DFT results

- AlP(110)/Au₂O₃(110) interface, lattice match 2: r²SCAN+rVV10 shortest interatomic distance across the interface 1.56 Å
- ZnSn2 (space group Fm-3m): DFT-r2SCAN free-carrier plasma energy without interband screening 7.92 eV, lowest plasmon energy ħω_pl 13.13 eV, plasmonic quality factor −ε_1/ε_2 at 633 nm 3.9, solar-weighted absorptance of an optically thick sample 12 %, visible light transmittance of a 10 nm film 28 %, average interband dielectric loss factor ε″ over the 800–2500 nm band 44
- alpha-BaZn₂As₂ (space group Pnma, no. 62): r²SCAN + SOC (remark: The undoped crystal's own electrons and holes change the coefficient by 10 μV/K or more up to 10¹⁸ per cm³ at 600 K and up to 10¹⁹ at 900 K, and the second set's often at heavier doping and lower temperature too. Those values, of which some even have their sign reversed, hang on the gap, and on giving electrons and holes the same relaxation time. r2SCAN usually makes a gap too narrow. HSE06 gives these bands a gap of 0.72 eV) thermopower S (undoped, a direction, 300 K) 546 μV K⁻¹, thermopower S (undoped, a direction, 600 K) 238 μV K⁻¹, thermopower S (undoped, a direction, 900 K) 169 μV K⁻¹, thermopower S (undoped, b direction, 600 K) -401 μV K⁻¹, thermopower S (undoped, b direction, 900 K) -303 μV K⁻¹
- Ti2TaW2Mo4 (space group C2/m): DFT-r2SCAN N_3d(E_F) of Ti in states/(eV·Ti atom) 0.77, N_5d(E_F) of Ta in states/(eV·Ta atom) 0.41, N_5d(E_F) of W in states/(eV·W atom) 0.53, N_4d(E_F) of Mo in states/(eV·Mo atom) 0.56
- defect chalcopyrite zinc thiogallate, gadolinium on the zinc site (Gd(Zn)): DFT-HSE06 (remark: 4f levels left out) (+1/-1) thermodynamic transition level above the valence band edge 3.19 eV, (+1/-1) thermodynamic transition level below the conduction band edge 0.35 eV
- SnSb₄O₁₂ (space group I4/mmm, no. 139): DFT-r2SCAN highest longitudinal-optic (LO) polar mode frequency 892 cm-1
- (101̄0)-oriented Sc₆ZnBi₂ surface (space group P6̄2m, no. 189), 6.7 Å film: DFT-PBEsol surface energy 1.14 J/m²
- Sn₂F₃Cl (space group P2₁3, no. 198), neutral chlorine vacancy defect (v(Cl)), 24-atom cell, from the pure elements: DFT (LDA) (remark: doubtful: it includes the strain energy of another functional's geometry) E_form 3.71 eV
- Pb₃TiO₅ (space group P2₁, no. 4), chromium on the titanium site (Cr(Ti)): r²SCAN, against HSE06's band edges donor transition level below the conduction band minimum 1.90 eV, acceptor level above the VBM 2.98 eV, distance of the deepest charge transition level from the closer band edge 1.66 eV, photon energy ħω_max at the maximum of the defect emission band 1.07 eV, classical barrier for nonradiative carrier capture 0.34 eV
- CaLaY (space group I4mm): DFT-r2SCAN formation energy from the elements 0.06 eV/atom
- Li5Ca7Sn11 (space group Cmcm): DFT-r2SCAN real part ε_1 of the complex permittivity for 633 nm light 7.7, ε″(633 nm) 18
- ZrNbBi (space group I4/mmm): PET-OMat-S (machine-learned potential) volume 22.9 Å^3/atom
- Sr2NiCuSb2 (space group P-6m2): DFT-r2SCAN electron-phonon resistivity at 300 K 24.0 uOhm cm
- TlCdRhCl₆ (space group P312, no. 149), +1% biaxial strain in the (10-10) plane, other dimensions held: PET-OMAD-S (machine-learned potential) lowest Γ-point phonon frequency excluding acoustic modes (imaginary reported as negative) 24.98 cm-1
- Pmn21 Te2SO7(110) on Pnma GeS(100): r²SCAN+rVV10 with HSE06 band edges ΔE_v (Te₂SO₇ relative to GeS) -2.66 eV, ΔE_c (Te₂SO₇ relative to GeS) 0.48 eV
- Ti₃PdZn₂ (space group P4mm, no. 99): DFT-r2SCAN C11 176 GPa, C12 126 GPa, C13 115 GPa, C33 171 GPa, C44 98.6 GPa, C66 111 GPa